First-principles data

With r²SCAN, we obtain for Sc3Zn3O [Fd-3m, No. 227] an optical dielectric constant (real part, 633 nm) of -4.6 and an imaginary part of the dielectric function at 633 nm of 16.

Calculations on W2MoSiC4 [P3m1, No. 156] (P3m1 order with 40% unlike pairs) with PET-MAD-S 1.6 (machine-learned potential) yield a volume per atom of 12 Å³/atom.

Calculations on MoCdInF6 [P312, No. 149] with vdW-DF-cx yield a net magnetic moment μ of 0.3 Bohr magnetons per atom.

Calculations on Ag2Ga [P-62m] with MS2 yield an enthalpy of formation of -0.1 eV per atom.

Calculations on C7H18N2 [Cmc2_1, No. 36] with r²SCAN yield a r2SCAN gap without SOC of 5.13 eV.

Calculations on Zn4CrSe5 [Cm, No. 8] with r²SCAN yield an electronic DOS at the Fermi energy of 0.27 per eV per atom.

With r2SCAN with HSE06 band edges, we obtain for a V_Zn center in chalcopyrite ZnSnN2 (in equilibrium with the phases into which the crystal would decompose) (remark: further charges may be stable) a formation energy at the VBM for charge state +4 of 3.55 eV, a formation energy at the VBM for charge state +3 of 3.94 eV, a formation energy at the VBM for charge state +2 of 3.40 eV, a formation energy at the VBM for charge state 0 of 5.55 eV and a formation energy at the VBM for charge state -2 of 7.38 eV.

With PBEsol, we obtain for ordered NbW0.5Mo0.5 [P4mm, No. 99] a ρ0λ averaged over transport directions of 6.948 10⁻¹⁶ Ω m², a bulk resistivity × MFP, basal plane of 6.656 10⁻¹⁶ Ω m², a c-axis resistivity scaling figure of merit (ρ0λ) of 7.617 10⁻¹⁶ Ω m², a νH of 0.330, a longitudinal sound speed in the polycrystalline material of 5.521 km s⁻¹ and a polycrystalline transverse sound velocity of 2.780 km s⁻¹.

With r2SCAN+U+rVV10, we obtain for Cs2Mn3Br8 [C2/m, No. 12] a distance between the nearest manganese and bromine atoms of 2.66 Å and a distance between the nearest cesium and bromine atoms of 3.49 Å.

Calculations on V3W [Fm-3m, No. 225] with r²SCAN yield an optical dielectric constant (real part, 633 nm) of 1.6 and an imaginary part of the dielectric function at 633 nm of 24.

Calculations on As in place of Si at the interface of Ag(111) on Si(111) (1.95×10¹⁴ per cm²) with r²SCAN (remark: an idealized interface; this method failed its lab check) yield an energy with respect to the main interfacial site when replacing Si in the silicon interior of 0.96 eV, a relative energy ΔE (Si site, Si atomic layer 6, main interface site = 0) of 0.79 eV, an energy for Si-site substitution in the third atomic layer of Si with respect to the main interfacial site of 0.45 eV, an energy for Si-site substitution in the second atomic layer of Si with respect to the main interfacial site of 0.36 eV, a substitutional impurity energy in the first atomic plane of silicon, referenced to the principal interfacial site of 0.00 eV and an energy with respect to the main interfacial site when replacing Ag in the silver interior of 1.05 eV.

With r²SCAN, we obtain for KCu3Se2 [C2/m, No. 12] an elastic shear modulus of 16.3 GPa, a modulus of elasticity in tension of 43.4 GPa, a transverse contraction ratio of 0.33, a density ρ of 5.46 g/cm³, a hydrostatic bulk modulus of 42.7 GPa and a universal elastic anisotropy index of 3.1.